At the r2SCAN meta-GGA level, YScMg6 (P4/mmm) shows an unscreened free-electron (Drude) plasma energy of 4.47 eV, a minimum unscreened ħω_p over polarizations of 4.36 eV, an energy of the lowest plasmon mode of 11.29 eV, a localized surface plasmon resonance quality factor −ε1/ε2 at 633 nm of 0.32, a solar energy absorption of an opaque layer of 38 % and a T_lum (film thickness 10 nm) of 27 %.

At the r2SCAN meta-GGA level, YCuAs2 (P4/nmm) shows an unscreened free-electron (Drude) plasma energy of 5.31 eV, a minimum unscreened ħω_p over polarizations of 1.19 eV, an energy of the lowest plasmon mode of 16.96 eV, a solar energy absorption of an opaque layer of 46 %, a T_lum (film thickness 10 nm) of 37 % and a bandwidth of hyperbolic dispersion of 0.99 eV.

At the r2SCAN meta-GGA level, Ni7AlSn2As2 (I4/mmm) shows an unscreened free-electron (Drude) plasma energy of 4.21 eV, a minimum unscreened ħω_p over polarizations of 2.79 eV, an energy of the lowest plasmon mode of 17.43 eV, a localized surface plasmon resonance quality factor −ε1/ε2 at 633 nm of 0.35, a solar energy absorption of an opaque layer of 35 % and a T_lum (film thickness 10 nm) of 21 %.

According to r2SCAN meta-GGA, Sc6MgSn (P4/mmm) has an unscreened free-electron (Drude) plasma energy of 2.70 eV, a minimum unscreened ħω_p over polarizations of 2.36 eV, an energy of the lowest plasmon mode of 13.20 eV, a localized surface plasmon resonance quality factor −ε1/ε2 at 633 nm of 0.27, a solar energy absorption of an opaque layer of 44 % and a T_lum (film thickness 10 nm) of 39 %.

According to r²SCAN+rVV10, PdTe4 (Pmna) has an unscreened free-electron (Drude) plasma energy of 3.00 eV, a minimum unscreened ħω_p over polarizations of 2.35 eV, an energy of the lowest plasmon mode of 17.46 eV, a localized surface plasmon resonance quality factor −ε1/ε2 at 633 nm of 0.34, a solar energy absorption of an opaque layer of 37 % and a T_lum (film thickness 10 nm) of 17 %.

According to r²SCAN+rVV10, Sn6PTe3Se2 (C2/m) has an unscreened free-electron (Drude) plasma energy of 3.93 eV, a minimum unscreened ħω_p over polarizations of 3.72 eV, an energy of the lowest plasmon mode of 15.29 eV, a localized surface plasmon resonance quality factor −ε1/ε2 at 633 nm of 0.24, a solar energy absorption of an opaque layer of 36 % and a T_lum (film thickness 10 nm) of 10 %.

According to r2SCAN meta-GGA, LaNb6Sn5 (R-3m) has an unscreened free-electron (Drude) plasma energy of 1.95 eV, a minimum unscreened ħω_p over polarizations of 0.99 eV, an energy of the lowest plasmon mode of 16.57 eV, a solar energy absorption of an opaque layer of 46 %, a T_lum (film thickness 10 nm) of 24 % and a bandwidth of hyperbolic dispersion of 0.00 eV.

At the r2SCAN meta-GGA level, CaSc4S6 (Cmcm) shows an unscreened free-electron (Drude) plasma energy of 2.73 eV, a minimum unscreened ħω_p over polarizations of 0.67 eV, an energy of the lowest plasmon mode of 1.57 eV, a photon-energy span of the clear window above the plasmon of 0.32 eV, a solar energy absorption of an opaque layer of 65 % and a T_lum (film thickness 10 nm) of 86 %.

At the r²SCAN+rVV10 level, NiAu2Sb6 (P-31m) shows an unscreened free-electron (Drude) plasma energy of 4.80 eV, a minimum unscreened ħω_p over polarizations of 4.63 eV, an energy of the lowest plasmon mode of 15.79 eV, a localized surface plasmon resonance quality factor −ε1/ε2 at 633 nm of 0.60, a solar energy absorption of an opaque layer of 28 % and a T_lum (film thickness 10 nm) of 17 %.

At the r2SCAN meta-GGA level, ScPd4Ga3 (R-3m) shows an unscreened free-electron (Drude) plasma energy of 5.56 eV, a minimum unscreened ħω_p over polarizations of 4.74 eV, an energy of the lowest plasmon mode of 13.39 eV, a localized surface plasmon resonance quality factor −ε1/ε2 at 633 nm of 0.19, a solar energy absorption of an opaque layer of 38 % and a T_lum (film thickness 10 nm) of 34 %.

According to r2SCAN meta-GGA, Y2Pt4P3 (I-4m2) has an unscreened free-electron (Drude) plasma energy of 2.92 eV, a minimum unscreened ħω_p over polarizations of 1.15 eV, an energy of the lowest plasmon mode of 18.57 eV, a solar energy absorption of an opaque layer of 52 %, a T_lum (film thickness 10 nm) of 31 % and a bandwidth of hyperbolic dispersion of 0.10 eV.

According to r2SCAN meta-GGA, TbPtGe (Pnma) has an unscreened free-electron (Drude) plasma energy of 4.06 eV, a minimum unscreened ħω_p over polarizations of 3.60 eV, an energy of the lowest plasmon mode of 15.71 eV, a solar energy absorption of an opaque layer of 50 %, a T_lum (film thickness 10 nm) of 34 % and a bandwidth of hyperbolic dispersion of 0.00 eV.

According to r2SCAN meta-GGA, LaRh2As2 (I4/mmm) has an unscreened free-electron (Drude) plasma energy of 4.29 eV, a minimum unscreened ħω_p over polarizations of 3.97 eV, an energy of the lowest plasmon mode of 14.68 eV, a solar energy absorption of an opaque layer of 42 %, a T_lum (film thickness 10 nm) of 29 % and a bandwidth of hyperbolic dispersion of 0.00 eV.

At the r2SCAN meta-GGA level, La2RhZn (P2_1/m) shows an unscreened free-electron (Drude) plasma energy of 3.18 eV, a minimum unscreened ħω_p over polarizations of 2.94 eV, an energy of the lowest plasmon mode of 10.92 eV, a localized surface plasmon resonance quality factor −ε1/ε2 at 633 nm of 0.26, a solar energy absorption of an opaque layer of 39 % and a T_lum (film thickness 10 nm) of 30 %.

According to r2SCAN meta-GGA, SrAu3Al3 (Pmmn) has an unscreened free-electron (Drude) plasma energy of 4.77 eV, a minimum unscreened ħω_p over polarizations of 3.54 eV, an energy of the lowest plasmon mode of 12.97 eV, a localized surface plasmon resonance quality factor −ε1/ε2 at 633 nm of 1.1, a solar energy absorption of an opaque layer of 32 % and a T_lum (film thickness 10 nm) of 39 %.

At the r2SCAN meta-GGA level, Ti2PdCu3Al2 (P-4m2) shows an unscreened free-electron (Drude) plasma energy of 3.54 eV, a minimum unscreened ħω_p over polarizations of 3.47 eV, an energy of the lowest plasmon mode of 15.61 eV, a solar energy absorption of an opaque layer of 49 %, a T_lum (film thickness 10 nm) of 35 % and a bandwidth of hyperbolic dispersion of 0.00 eV.